Calculated properties

r2SCAN+rVV10 run on Ba2H2Te (I4/mmm) finished: pressure dependence of the mean index of refraction d⟨n⟩/dP = 20.46 10⁻³ per GPa, stress-optical constant C_max = 12.61 per TPa, maximum acousto-optic figure of merit M2 for longitudinal waves = 28.06 10⁻¹⁵ s³/kg, highest value of the Brillouin figure n⁷p²/(ρv) = 439 10⁻⁹ m² s/kg
r2SCAN+rVV10 run on CsBrF (I4/mmm) finished: pressure dependence of the mean index of refraction d⟨n⟩/dP = 22.64 10⁻³ per GPa, stress-optical constant C_max = 28.4 per TPa, maximum acousto-optic figure of merit M2 for longitudinal waves = 21.81 10⁻¹⁵ s³/kg, highest value of the Brillouin figure n⁷p²/(ρv) = 412.8 10⁻⁹ m² s/kg
r2SCAN run on sodium thallium oxide NaTlO (Pnma) finished: pressure dependence of the mean index of refraction d⟨n⟩/dP = 26.98 10⁻³ per GPa, stress-optical constant C_max = 19.26 per TPa, maximum acousto-optic figure of merit M2 for longitudinal waves = 64.34 10⁻¹⁵ s³/kg, highest value of the Brillouin figure n⁷p²/(ρv) = 1202.1 10⁻⁹ m² s/kg
r2SCAN+rVV10 run on Na2RuONCl5 (Pmn21) finished: pressure dependence of the mean index of refraction d⟨n⟩/dP = 39.76 10⁻³ per GPa, maximum acousto-optic figure of merit M2 for longitudinal waves = 40.99 10⁻¹⁵ s³/kg, highest value of the Brillouin figure n⁷p²/(ρv) = 700.7 10⁻⁹ m² s/kg
r2SCAN+rVV10 run on K2Te (Fm-3m) finished: pressure dependence of the mean index of refraction d⟨n⟩/dP = 9.22 10⁻³ per GPa, stress-optical constant C_max = 4.9 per TPa, maximum acousto-optic figure of merit M2 for longitudinal waves = 1.40 10⁻¹⁵ s³/kg, highest value of the Brillouin figure n⁷p²/(ρv) = 24.2 10⁻⁹ m² s/kg
r2SCAN run on KHCl2 (Pnnm) finished: pressure dependence of the mean index of refraction d⟨n⟩/dP = 31.05 10⁻³ per GPa, stress-optical constant C_max = 86.82 per TPa, maximum acousto-optic figure of merit M2 for longitudinal waves = 24.83 10⁻¹⁵ s³/kg, highest value of the Brillouin figure n⁷p²/(ρv) = 392.1 10⁻⁹ m² s/kg
r2SCAN+rVV10 run on Zn2SbP2I (C2/c) finished: pressure dependence of the mean index of refraction d⟨n⟩/dP = 11.25 10⁻³ per GPa, stress-optical constant C_max = 17.42 per TPa, maximum acousto-optic figure of merit M2 for longitudinal waves = 9.22 10⁻¹⁵ s³/kg, highest value of the Brillouin figure n⁷p²/(ρv) = 902 10⁻⁹ m² s/kg
r2SCAN+rVV10 run on rubidium thiocyanate (P4/nmm) finished: pressure dependence of the mean index of refraction d⟨n⟩/dP = 28.47 10⁻³ per GPa, stress-optical constant C_max = 42 per TPa, maximum acousto-optic figure of merit M2 for longitudinal waves = 27.11 10⁻¹⁵ s³/kg, highest value of the Brillouin figure n⁷p²/(ρv) = 739.7 10⁻⁹ m² s/kg